DFT results

When hexagonal ScAl3C3 (0001) deposited on orthorhombic LaYO3 (110) is calculated with r2SCAN+rVV10 with HSE06 band edges, the valence band offset (ScAl3C3 relative to LaYO3) is 3.95 eV and the conduction band offset (ScAl3C3 relative to LaYO3) is -1.68 eV.

When tetragonal InGaAs2 (100) [zincblende (110)] deposited on cubic CdS (110) is calculated with r2SCAN+rVV10 (remark: not checked against measurements), the valence band offset (InGaAs2 relative to CdS) is 1.24 eV and the conduction band offset (InGaAs2 relative to CdS) is -0.03 eV.